DFT results

Ge2MoO6 (C2/c) by r2SCAN+U → volume of the unit cell 475.9 Å³, number of atoms in the cell 36
AgLu2TlSe4 (No. 166) by r2SCAN+rVV10 → volume of the unit cell (hexagonal axes) 604.8 Å³, number of formula units Z 3
ZnIr2Ni9 (No. 164) by r2SCAN → volume of the unit cell 137.5 Å³, number of atoms in the cell 12
Mo3W10TaAs (No. 99) by r2SCAN → volume of the unit cell 480.6 Å³, number of formula units Z 2
BaSrHfTiO6 (F-43m) by LDA → volume of the unit cell 512.3 Å³, number of formula units Z 4
Ga3In2Sb2As3 (No. 44) by HSE06 → volume of the unit cell 549.1 Å³, number of formula units Z 2
Tl2B4O7 (No. 2) by r2SCAN → volume of the unit cell (Z = 6) 1048 Å³
Al2Li2SeS3 (No. 5) by HSE06 → volume of the unit cell (16 atoms) 328.5 Å³